[r2SCAN] Mg2RuZn6 in C2/m (remark: elastically unstable): stiffness coefficient c11 = 137 GPa, stiffness coefficient c12 = 53.2 GPa, stiffness coefficient c13 = 59.0 GPa, stiffness coefficient c22 = 132 GPa, stiffness coefficient c23 = 50.4 GPa, stiffness coefficient c33 = 158 GPa
[r2SCAN] BiMgO3 in R-3: stiffness coefficient c11 = 237 GPa, stiffness coefficient c12 = 90.1 GPa, stiffness coefficient c13 = 81.7 GPa, stiffness coefficient c33 = 213 GPa, stiffness coefficient c44 = 67.7 GPa, stiffness coefficient c14 = -2.9 GPa
[r2SCAN] Na2Al2Si3O10·3H2O in Cc: stiffness coefficient c44 = 45.7 GPa, stiffness coefficient c55 = 28.3 GPa, stiffness coefficient c66 = 25.0 GPa, stiffness coefficient c15 = -5.6 GPa, stiffness coefficient c25 = -5.9 GPa, stiffness coefficient c35 = -0.6 GPa
[r2SCAN+U] ilmenite-type manganese metastannate in R-3: stiffness coefficient c15 = -0.6 GPa
[r2SCAN+U] tetragonal Ba2CoO7Si2: stiffness coefficient c11 = 144 GPa, stiffness coefficient c12 = 76.3 GPa, stiffness coefficient c13 = 64.8 GPa, stiffness coefficient c33 = 135 GPa, stiffness coefficient c44 = 42.5 GPa, stiffness coefficient c66 = 45.1 GPa
[r2SCAN] K2SnCl4·H2O in Pnma: stiffness coefficient c11 = 34.1 GPa, stiffness coefficient c12 = 10.9 GPa, stiffness coefficient c13 = 4.1 GPa, stiffness coefficient c22 = 31.3 GPa, stiffness coefficient c23 = 11.3 GPa, stiffness coefficient c33 = 15.8 GPa
[r2SCAN+U] Ba7MnFe6F34 in C2/m: stiffness coefficient c46 = -0.6 GPa
[r2SCAN+rVV10] CrS3Tl3 in P2_1/m: stiffness coefficient c11 = 56.7 GPa, stiffness coefficient c12 = 31.5 GPa, stiffness coefficient c13 = 9.5 GPa, stiffness coefficient c22 = 83.1 GPa, stiffness coefficient c23 = 9.0 GPa, stiffness coefficient c33 = 73.6 GPa
[r2SCAN+U] BaC4Co3O12 in R3: stiffness coefficient c11 = 180 GPa, stiffness coefficient c12 = 92.7 GPa, stiffness coefficient c13 = 59.4 GPa, stiffness coefficient c33 = 90.0 GPa, stiffness coefficient c44 = 31.6 GPa, stiffness coefficient c14 = 13.3 GPa
[r2SCAN] RhZn13 in C2/m: stiffness coefficient c46 = -1.6 GPa
[r2SCAN] SnSO4 in P21/c: stiffness coefficient c46 = 1.2 GPa
[r2SCAN+U] CaMn4O6 in P21: stiffness coefficient c11 = 236 GPa, stiffness coefficient c12 = 85.4 GPa, stiffness coefficient c13 = 82.8 GPa, stiffness coefficient c22 = 225 GPa, stiffness coefficient c23 = 103 GPa, stiffness coefficient c33 = 253 GPa
[r2SCAN+U] Cr2Mn3O24P6Ti in P1: stiffness coefficient c11 = 198 GPa, stiffness coefficient c12 = 106 GPa, stiffness coefficient c13 = 93.7 GPa, stiffness coefficient c22 = 210 GPa, stiffness coefficient c23 = 122 GPa, stiffness coefficient c33 = 224 GPa
[r2SCAN] Bi2CuO6Sb in P2_1/c: stiffness coefficient c44 = 54.8 GPa, stiffness coefficient c55 = 53.5 GPa, stiffness coefficient c66 = 20.4 GPa, stiffness coefficient c15 = 3.1 GPa, stiffness coefficient c25 = 5.7 GPa, stiffness coefficient c35 = 36.9 GPa
[r2SCAN+rVV10] Ba2Cu2SbAs in P-6m2: stiffness coefficient c11 = 107 GPa, stiffness coefficient c12 = 34.1 GPa, stiffness coefficient c13 = 34.7 GPa, stiffness coefficient c33 = 79.9 GPa, stiffness coefficient c44 = 34.1 GPa
[r2SCAN] CuLa3O in Pnma: stiffness coefficient c44 = 20.9 GPa, stiffness coefficient c55 = 25.1 GPa, stiffness coefficient c66 = 32.3 GPa
[r2SCAN+U] Au2FeInO6 in C2/c: stiffness coefficient c46 = 35.4 GPa
[r2SCAN+rVV10] C10H22Br2N4O2 in P-1: stiffness coefficient c11 = 21.3 GPa, stiffness coefficient c12 = 11.9 GPa, stiffness coefficient c13 = 16.7 GPa, stiffness coefficient c22 = 30.1 GPa, stiffness coefficient c23 = 12.4 GPa, stiffness coefficient c33 = 37.8 GPa
[r2SCAN] AgAu4Zn5 in P4/mmm: stiffness coefficient c11 = 134 GPa, stiffness coefficient c12 = 128 GPa, stiffness coefficient c13 = 125 GPa, stiffness coefficient c33 = 144 GPa, stiffness coefficient c44 = 54.1 GPa, stiffness coefficient c66 = 56.6 GPa
[r2SCAN] Y4Ni3Zn in Pmm2: stiffness coefficient c11 = 88.6 GPa, stiffness coefficient c12 = 61.4 GPa, stiffness coefficient c13 = 63.6 GPa, stiffness coefficient c22 = 107 GPa, stiffness coefficient c23 = 71.2 GPa, stiffness coefficient c33 = 92.0 GPa
[r2SCAN] CaCrCuS3 in P2_1/m: stiffness coefficient c46 = -0.3 GPa
[r2SCAN] S4SbSc5 in Immm: stiffness coefficient c11 = 166 GPa, stiffness coefficient c12 = 30.9 GPa, stiffness coefficient c13 = 88.9 GPa, stiffness coefficient c22 = 215 GPa, stiffness coefficient c23 = 30.6 GPa, stiffness coefficient c33 = 170 GPa
[r2SCAN] BaMgPt2Ga in I-4m2: stiffness coefficient c11 = 110 GPa, stiffness coefficient c12 = 54.4 GPa, stiffness coefficient c13 = 71.4 GPa, stiffness coefficient c33 = 115 GPa, stiffness coefficient c44 = 30.7 GPa, stiffness coefficient c66 = 19.7 GPa
[r2SCAN] In5Ir2 in C2/c: stiffness coefficient c46 = 3.7 GPa
[r2SCAN] BeCuGaSe3 in Cm: stiffness coefficient c11 = 139 GPa, stiffness coefficient c12 = 35.8 GPa, stiffness coefficient c13 = 44.5 GPa, stiffness coefficient c22 = 125 GPa, stiffness coefficient c23 = 50.6 GPa, stiffness coefficient c33 = 126 GPa
[r2SCAN] Bi2Mg7Sn2 in Cmmm: stiffness coefficient c11 = 64.2 GPa, stiffness coefficient c12 = 8.1 GPa, stiffness coefficient c13 = 12.9 GPa, stiffness coefficient c22 = 89.7 GPa, stiffness coefficient c23 = 31.6 GPa, stiffness coefficient c33 = 59.5 GPa
[r2SCAN+U] MgMnO6Y2 in P2_1/c: stiffness coefficient c46 = 0.0 GPa
[r2SCAN+rVV10] IK4P21 in Cmcm: stiffness coefficient c11 = 90.2 GPa, stiffness coefficient c12 = 11.0 GPa, stiffness coefficient c13 = 7.2 GPa, stiffness coefficient c22 = 23.9 GPa, stiffness coefficient c23 = 5.5 GPa, stiffness coefficient c33 = 62.1 GPa
[r2SCAN] AlCa2O5Rh in Cmc2_1: stiffness coefficient c11 = 291 GPa, stiffness coefficient c12 = 89.5 GPa, stiffness coefficient c13 = 57.4 GPa, stiffness coefficient c22 = 354 GPa, stiffness coefficient c23 = 98.0 GPa, stiffness coefficient c33 = 126 GPa
[r2SCAN] Au2BiCa5 in I4/mcm: stiffness coefficient c11 = 64.7 GPa, stiffness coefficient c12 = 23.3 GPa, stiffness coefficient c13 = 28.9 GPa, stiffness coefficient c33 = 44.1 GPa, stiffness coefficient c44 = 22.2 GPa, stiffness coefficient c66 = 19.7 GPa
[r2SCAN] F7PrPt in P2_1/c: stiffness coefficient c11 = 92.8 GPa, stiffness coefficient c12 = 27.1 GPa, stiffness coefficient c13 = 43.4 GPa, stiffness coefficient c22 = 48.7 GPa, stiffness coefficient c23 = 36.3 GPa, stiffness coefficient c33 = 80.3 GPa
[r2SCAN] Ge2O7ScY in C2: stiffness coefficient c11 = 264 GPa, stiffness coefficient c12 = 98.8 GPa, stiffness coefficient c13 = 113 GPa, stiffness coefficient c22 = 175 GPa, stiffness coefficient c23 = 109 GPa, stiffness coefficient c33 = 205 GPa